Ba7In2SbN2 (Cmmm), 121Sb Mössbauer spectrum / r2SCAN+rVV10 / isomer shift against InSb (Sb) 1.17 mm/s / quadrupole coupling (Sb) 0.27 mm/s / field gradient Vzz (Sb) -0.61 ×10²¹ V/m² / field gradient's asymmetry (Sb) 0.45